Formula & Symmetry & Functional & Result \\
\hline
MnNbO3 & R-3 & PBEsol & cell volume (hexagonal axes) 334.3 Å³; number of atoms in the cell 30 \\
PdPtF₈ & C2 & PET-MAD-S 1.6 (machine-learned potential) & volume of the unit cell 254.5 Å³; number of formula units Z 2 \\
In4AsPSb2 & I-4 & PBEsol & unit cell volume 487.4 Å³; number of atoms in the cell 16 \\
Al₂Ga₅SbAs₆ & R3m & MACE-MPA-0 (machine-learned potential) & unit-cell volume (hexagonal axes, 42 atoms) 1022 Å³ \\
Mn₃B₄ & Immm & r2SCAN+rVV10 & volume of the conventional unit cell (14 atoms) 113.1 Å³ \\
AgTi₆Te₂ & P6̄2m & HSE06 & cell volume (9 atoms) 163.0 Å³; volume per atom 18.11 Å³ \\
Sn₁₆Zn₁₅NbAs₂₄N₈ & P1 & r2SCAN & conventional cell volume 1398 Å³; number of atoms in the cell 64 \\
ZnMo₂Ti₃ & P4/mmm & r2SCAN & cell volume (6 atoms) 94.44 Å³ \\
TiHf₂SiO₈ & I4̄m2 & LAK & conventional cell volume 277.8 Å³; number of formula units Z 2 \\
GaAlFe₂F₁₀ & C2/m & LDA & volume of the unit cell 319.2 Å³; number of atoms in the cell 28; volume per atom 11.40 Å³ \\
Ga6NP5 & C222 & PET-OMat-S (machine-learned potential) & unit cell volume 457.8 Å³; number of formula units Z 2 \\
molybdenum trioxide (MoO₃) & Cc & PET-MAD-S 1.6 (machine-learned potential) & volume of the conventional unit cell 211.8 Å³; number of atoms in the cell 16 \\